Computed values

HfZrSn2O6 in #166 by r²SCAN+rVV10 → total spin moment 0.00 μB/formula unit
Mn2FePt5 in P4/mmm by r2SCAN meta-GGA → total spin moment 4.85 μB/formula unit
CoNi in #194 by BLYP → total spin moment 2.35 μB/formula unit
Ca3GaGe3 in #44 by r2SCAN meta-GGA → total spin moment 0.00 μB/formula unit